Simulation summary

At the r2SCAN level, CuGeSbO5 (C2/c) shows a bulk over shear modulus of 2.12, a longitudinal sound speed of 5.86 km/s, a transverse sound speed of 3.15 km/s, a mean sound speed of 3.52 km/s, a Debye temperature of 459 K and a minimum lattice thermal conductivity of 1.3 W/(m K). At the r2SCAN level, BaSrCu2P2 (P-3m1) shows a bulk over shear modulus of 1.50, a longitudinal sound speed of 4.96 km/s, a transverse sound speed of 2.95 km/s, a mean sound speed of 3.26 km/s, a Debye temperature of 347 K and a minimum lattice thermal conductivity of 0.77 W/(m K). At the r2SCAN level, LaRh3B (Pm-3m) (remark: metallic, and in good metals electrons carry most of the heat) shows a bulk over shear modulus of 2.54, a longitudinal sound speed of 5.22 km/s, a transverse sound speed of 2.65 km/s, a mean sound speed of 2.97 km/s, a Debye temperature of 355 K and a minimum lattice thermal conductivity of 0.94 W/(m K). According to r2SCAN, CaPd6Si4 (P-6m2) (remark: metallic, and in good metals electrons carry most of the heat) has a bulk over shear modulus of 3.04, a longitudinal sound speed of 5.46 km/s, a transverse sound speed of 2.61 km/s, a mean sound speed of 2.94 km/s, a Debye temperature of 352 K and a minimum lattice thermal conductivity of 0.96 W/(m K). At the r2SCAN level, Pd8Pt2Bi (C2/m) (remark: metallic, and in good metals electrons carry most of the heat) shows a bulk over shear modulus of 4.60, a longitudinal sound speed of 4.11 km/s, a transverse sound speed of 1.69 km/s, a mean sound speed of 1.91 km/s, a Debye temperature of 227 K and a minimum lattice thermal conductivity of 0.66 W/(m K). According to r2SCAN, Zn2GaPN4 (I-4) has a bulk over shear modulus of 1.82, a longitudinal sound speed of 7.84 km/s, a transverse sound speed of 4.42 km/s, a mean sound speed of 4.92 km/s, a Debye temperature of 666 K and a minimum lattice thermal conductivity of 1.9 W/(m K). At the r2SCAN level, Mn2Al5 (P63/mmc) (remark: metallic, and in good metals electrons carry most of the heat) shows a bulk over shear modulus of 1.39, a longitudinal sound speed of 7.15 km/s, a transverse sound speed of 4.33 km/s, a mean sound speed of 4.78 km/s, a Debye temperature of 582 K and a minimum lattice thermal conductivity of 1.5 W/(m K). At the r2SCAN level, UFe3B2 (P6/mmm) (remark: metallic, and in good metals electrons carry most of the heat) shows a bulk over shear modulus of 2.09, a longitudinal sound speed of 5.42 km/s, a transverse sound speed of 2.93 km/s, a mean sound speed of 3.27 km/s, a Debye temperature of 439 K and a minimum lattice thermal conductivity of 1.3 W/(m K). At the r2SCAN level, Sr2Pt7O18 (P-1) shows a bulk over shear modulus of 2.02, a longitudinal sound speed of 4.94 km/s, a transverse sound speed of 2.70 km/s, a mean sound speed of 3.01 km/s, a Debye temperature of 394 K and a minimum lattice thermal conductivity of 1.1 W/(m K). According to r2SCAN, LaZn9Al2 (I41/amd) (remark: metallic, and in good metals electrons carry most of the heat) has a bulk over shear modulus of 1.90, a longitudinal sound speed of 4.73 km/s, a transverse sound speed of 2.63 km/s, a mean sound speed of 2.93 km/s, a Debye temperature of 345 K and a minimum lattice thermal conductivity of 0.87 W/(m K). At the r2SCAN level, Nb3Rh2Pd (P4/mmm) (remark: metallic, and in good metals electrons carry most of the heat) shows a bulk over shear modulus of 2.82, a longitudinal sound speed of 5.64 km/s, a transverse sound speed of 2.77 km/s, a mean sound speed of 3.11 km/s, a Debye temperature of 369 K and a minimum lattice thermal conductivity of 0.99 W/(m K). According to r2SCAN, Ti2ON (P4/mmm) (remark: metallic, and in good metals electrons carry most of the heat) has a bulk over shear modulus of 1.75, a longitudinal sound speed of 9.07 km/s, a transverse sound speed of 5.17 km/s, a mean sound speed of 5.74 km/s, a Debye temperature of 806 K and a minimum lattice thermal conductivity of 2.4 W/(m K).